When C3H9N9O2 (P2_1, #4) is calculated with r2SCAN+rVV10 shifted to the HSE06 gap, the refractive index at long wavelengths is 1.74, the electronic permittivity is 3.04, the refractive index at 589 nm is 1.79, the birefringence at long wavelengths is 0.364, the birefringence at 589 nm is 0.401 and the Abbe number is 23.